Computed values

We ran DFT (r2SCAN) on Ca2NiN2 (I4/mmm) and found that its net magnetization is 0.0 μB/atom.